{"compound": "GeSnSTe", "space_group": "R3m", "method": "HSE06 hybrid DFT", "cell volume (hexagonal axes, 24 atoms) [Å³]": 633.6}
{"compound": "TiSi3O8", "space_group": "Fmm2", "method": "r2SCAN meta-GGA", "unit-cell volume (Z = 4) [Å³]": 922.1}
{"compound": "BeCH4Br2", "space_group": "Pbcm", "method": "r²SCAN+D3", "cell volume V [Å³]": 498.9, "number of formula units Z": 4}
{"compound": "ZrWAg2S4", "space_group": "P3m1", "method": "vdW-DF", "unit cell volume (Z = 1) [Å³]": 163.8}
{"compound": "Th3N4", "space_group": "R-3m", "method": "RPBE", "unit cell volume (hexagonal axes, Z = 3) [Å³]": 364.6, "volume per atom [Å³]": 17.36}
{"compound": "Sn6Cu5Au", "space_group": "P-3m1", "method": "PET-OMAD-S (machine-learned potential)", "cell volume V [Å³]": 227.1, "number of formula units Z": 1, "volume per atom [Å³]": 18.92}
{"compound": "Ti4CrZn3Ga8", "space_group": "P4/mmm", "method": "DFT (PBEsol)", "unit cell volume (16 atoms) [Å³]": 231.4}
{"compound": "Sc2O2S", "space_group": "P63/mmc", "method": "DFT (PBEsol)", "conventional cell volume [Å³]": 132.9, "number of formula units Z": 2}
{"compound": "W2Mg4O9", "space_group": "C2/c", "method": "r²SCAN+U", "unit cell volume (60 atoms) [Å³]": 642.0}
{"compound": "InZn2Pt", "space_group": "Cmcm", "method": "r2SCAN meta-GGA", "unit cell volume (16 atoms) [Å³]": 282.6}
{"compound": "MgTiCuIn", "space_group": "P4mm", "method": "r2SCAN meta-GGA", "volume of the conventional unit cell (4 atoms) [Å³]": 70.15}
{"compound": "ThMgBr6", "space_group": "C2/m", "method": "r²SCAN+D3(BJ)", "volume of the unit cell (Z = 2) [Å³]": 522.6}
{"compound": "NaMgVO4", "space_group": "Cmcm", "method": "MS1", "unit cell volume [Å³]": 336.5, "number of atoms in the cell": 28, "volume per atom [Å³]": 12.02}
{"compound": "kesterite SnBeCu2S4", "method": "r²SCAN+rVV10", "cell volume V (Z = 2) [Å³]": 290.6}
{"compound": "GaCaBa", "space_group": "P4/nmm", "method": "r²SCAN+SOC", "conventional cell volume (Z = 2) [Å³]": 215.7}
{"compound": "SnSiGe2", "space_group": "Pm", "method": "r2SCAN meta-GGA", "cell volume [Å³]": 298.0, "number of formula units Z": 3}